First-principles data

With r²SCAN+rVV10, we obtain for the hexagonal BeO(11-20)/SiC(110) (F-43m) interface a work of separation of 1.39 J/m², a shortest distance across of 1.70 Å and an interface dipole of -1.41 eV.

With r²SCAN+SOC, we obtain for BaCu2P2 in #139 a density of states within about 0.2 eV of the Fermi level of 0.496 states/eV per atom.

Calculations on a neutral Cr-on-Se antisite in CrAsSe in Pca21 (24-atom cell) with LDA (remark: doubtful) yield a net spin moment of the cell of 20.06 μB and a largest spin moment on one atom of 3.522 μB.

With r2SCAN, we obtain for Li2NpPuS4 in #10 an energy above hull of 17 meV/atom, a cohesive energy of 4.73 eV/atom, a density of 5.99 g/cm³ and a formation energy with spin-orbit coupling of -1.857 eV/atom.

With r2SCAN, we obtain for Ce2O2S in #164 a volume of 19.0 Å³ per atom.

Calculations on VP2O7 in #15 with HSE06 yield a theoretical least direct gap of 4.28 eV.

With r²SCAN+rVV10, we obtain for BaSrMgSe3 in Pnma an isochoric specific heat at 298 K of 0.294 J/(g K).

With r²SCAN + SOC, we obtain for FeCoNiPt in #47 an orbital moments (spins along b, Pt) of 0.080 μB.

With BEEF-vdW, we obtain for a Ga atom occupying a Sn lattice site (site 1 of 2) in Ca2Sn3O8 in #12 (1/6 substitution) a net spin moment of the cell of 0.998 μB and a largest spin moment on one atom of 0.147 μB.

With r²SCAN+rVV10, we obtain for AgCd3Cl8 (10-1) in #12 a surface energy of 0.25 J/m².

Calculations on potassium nickel(IV) periodate in #149 (at T = 600 K) with r2SCAN yield a median speed (heat carriers along the worst direction) of 1.8 km/s and a median lifetime (heat carriers along the worst direction) of 6.0 ps.

With r2SCAN, we obtain for Sc5Rh2PdIn2 in P4/mbm a mean Bader basin volume (Sc) of 12.0 Å³, a mean Bader basin volume (Rh) of 25.7 Å³, a mean Bader basin volume (Pd) of 30.2 Å³ and a mean Bader basin volume (In) of 30.2 Å³.